{"compound": "SrSn2P2", "space_group": "P-3m1", "method": "PET-OMat-S (machine-learned potential)", "unit cell volume (5 atoms) [Å³]": 138.3}
{"compound": "PtPdLiAs", "space_group": "No. 129", "method": "GGA-PBE", "unit-cell volume (8 atoms) [Å³]": 117.7, "volume per atom [Å³]": 14.71}
{"compound": "SnGaAg₂", "space_group": "No. 123", "method": "GGA-PBEsol", "conventional cell volume (4 atoms) [Å³]": 75.23}
{"compound": "TlLuSeTe", "space_group": "No. 160", "method": "GGA-PBE", "unit cell volume (hexagonal axes, Z = 3) [Å³]": 376.1, "volume per atom [Å³]": 31.34}
{"compound": "δ′-NbN", "method": "GGA-PBE", "cell volume V (4 atoms) [Å³]": 42.85}
{"compound": "In4GaBi5", "space_group": "I-4m2", "method": "GGA-PBE", "cell volume [Å³]": 777.7, "number of atoms in the cell": 20, "volume per atom [Å³]": 38.88}
{"compound": "GeTiS2Te2", "space_group": "P-3m1", "method": "rev-vdW-DF2", "cell volume [Å³]": 136.9, "number of atoms in the cell": 6}
{"compound": "Pt₃RbCsS₄", "space_group": "No. 63", "method": "r2SCAN meta-GGA", "conventional cell volume (36 atoms) [Å³]": 954.9}
{"compound": "NbWCN", "space_group": "P3m1", "method": "LAK", "volume of the conventional unit cell [Å³]": 88.55, "number of atoms in the cell": 8}
{"compound": "Al₃Te₅", "space_group": "No. 4", "method": "r2SCAN meta-GGA", "unit cell volume (Z = 4) [Å³]": 1111, "volume per atom [Å³]": 34.71}
{"compound": "cubic Ca₃PCl₃", "method": "PBE+D3", "unit-cell volume (7 atoms) [Å³]": 181.2}
{"compound": "Ba-I", "method": "r2SCAN meta-GGA", "unit cell volume [Å³]": 130.7, "number of atoms in the cell": 2, "volume per atom [Å³]": 65.36}
{"compound": "MoW₇", "space_group": "No. 115", "method": "GGA-PBEsol", "unit cell volume (8 atoms) [Å³]": 127.2}
{"compound": "Cu₂GeTe₃", "space_group": "No. 43", "method": "GGA-PBEsol", "volume of the conventional unit cell (96 atoms) [Å³]": 2515, "volume per atom [Å³]": 26.20}
{"compound": "In₈P₃As₄Sb", "space_group": "No. 6", "method": "HSE06 hybrid DFT", "cell volume V [Å³]": 450.5, "number of atoms in the cell": 16}
{"compound": "W", "space_group": "No. 229", "method": "r2SCAN meta-GGA", "cell volume [Å³]": 31.76, "number of atoms in the cell": 2}
{"compound": "SnGaAg₆", "space_group": "No. 187", "method": "r2SCAN+rVV10", "conventional cell volume (8 atoms) [Å³]": 140.6}
{"compound": "monoclinic ZrO2", "space_group": "P21/c", "method": "GGA-PBE", "unit-cell volume [Å³]": 144.3, "number of atoms in the cell": 12}
{"compound": "C₁₄H₁₇N₅OS₂Zn", "space_group": "No. 2", "method": "r2SCAN+rVV10", "unit cell volume (Z = 2) [Å³]": 823.2, "volume per atom [Å³]": 10.29}
{"compound": "Li₅ON", "space_group": "No. 166", "method": "r2SCAN meta-GGA", "unit-cell volume (hexagonal axes) [Å³]": 348.6, "number of formula units Z": 6}
{"compound": "SrAg4Sn", "space_group": "F-43m", "method": "PET-OMAD-S (machine-learned potential)", "conventional cell volume [Å³]": 496.7, "number of formula units Z": 4, "volume per atom [Å³]": 20.70}
{"compound": "MoTiTa₂O₈", "space_group": "No. 44", "method": "GGA-PBE", "unit cell volume [Å³]": 280.9, "number of atoms in the cell": 24, "volume per atom [Å³]": 11.70}
{"compound": "Co6RhNi", "space_group": "Pmm2", "method": "GGA-PBEsol", "volume of the unit cell [Å³]": 86.84, "number of formula units Z": 1}
{"compound": "NbNi3", "space_group": "Pmmn", "method": "GGA-PBE", "cell volume [Å³]": 99.28, "number of atoms in the cell": 8}
{"compound": "Ta₃C", "space_group": "No. 166", "method": "r2SCAN meta-GGA", "unit cell volume (hexagonal axes) [Å³]": 180.7, "number of formula units Z": 3}
{"compound": "C1b PtMnSb", "method": "r2SCAN meta-GGA", "unit-cell volume [Å³]": 239.8, "number of atoms in the cell": 12}
{"compound": "beta-PbCsBr₃", "method": "r2SCAN meta-GGA", "volume of the conventional unit cell [Å³]": 407.7, "number of formula units Z": 2, "volume per atom [Å³]": 40.77}
{"compound": "Zr₂Se", "space_group": "No. 194", "method": "revTPSS", "cell volume V [Å³]": 129.0, "number of atoms in the cell": 6}
{"compound": "RhIr", "space_group": "No. 187", "method": "MACE-MPA-0 (machine-learned potential)", "unit-cell volume (Z = 1) [Å³]": 28.46}
{"compound": "Sn₂MgO₅", "space_group": "No. 63", "method": "r2SCAN meta-GGA", "cell volume [Å³]": 415.5, "number of formula units Z": 4}
{"compound": "CrTi2HfN4", "space_group": "R3m", "method": "MACE-MPA-0 (machine-learned potential)", "volume of the conventional unit cell (hexagonal axes) [Å³]": 236.7, "number of formula units Z": 3}
{"compound": "GaNb₃C₂", "space_group": "No. 194", "method": "r2SCAN meta-GGA", "conventional cell volume (Z = 2) [Å³]": 160.1}